First-principles data

Within HSE06, a missing oxygen atom (VO) in glassy SiNO (atomic ratio Si:N:O = 36.4:18.2:45.5) (mean of the individual site values, E_F at the valence band top, Δμ = 0 relative to the O2 molecule) (remark: this method failed its lab check in oxides; a learned potential made the glass; HSE06 spreads holes too much in silica) is found to have a defect formation energy (q = +2) of 3.57 eV, a defect formation energy (q = +1) of 4.71 eV, a defect formation energy (q = 0) of 5.01 eV, a defect formation energy (q = -1) of 9.77 eV and a defect formation energy (q = -2) of 13.95 eV.